Simulation summary

Crystal; Symmetry; System; Functional; Result
As4Ca3Ge; Pnma; -; r²SCAN+rVV10; "⟨V_Bader⟩(Ca) 15.0 Å³; ⟨V_Bader⟩(Ge) 17.9 Å³; ⟨V_Bader⟩(As) 33.2 Å³"
alpha-dibismuth trimolybdenum dodecaoxide; -; -; HSE06 hybrid DFT; magnetic moment 0.00 Bohr magnetons per atom
Mn4RuCo3; Pmmm; Cu substituting for Co (site 1 of 2), 1 in 12; optPBE-vdW; "density of electronic states g(E) within roughly 0.4 eV on either side of the Fermi level 0.941 states/eV per atom; spin polarisation near the Fermi level 57.08 %; total spin magnetic moment of the cell 60.99 μ_B; maximum atom-resolved spin moment 2.954 μ_B"
BiZnZr6; Pm-3; -; r2SCAN meta-GGA; "unscreened plasma frequency 3.28 eV; r.m.s. Fermi speed 3.14 ×10⁵ m/s; resistivity–mean free path product (ρλ) 15.3 ×10⁻¹⁶ Ω m²; spin polarization P of the electric current 25 %"
Ni4PdPt3 (110); P4mm; 7.6 Å film; EAM (force field); surface energy γ 2.24 J/m²
3R-WSe2; R3m; Ta on W's site, in the growth that favours it most; r²SCAN+rVV10 with HSE06 band edges; formation energy (EF = Eg/2) -0.51 eV
Br4CaTl2; Pbam; -; r²SCAN+rVV10; "shear modulus 8.4 GPa; Young's modulus 22.3 GPa; Poisson's ratio 0.32; density ρ 5.37 g/cm³; hydrostatic bulk modulus 20.2 GPa; universal anisotropy factor AU 0.51"
PtRhW2; Pmm2; -; r2SCAN meta-GGA; ρλ along the worst axis 15.0 ×10⁻¹⁶ Ω m²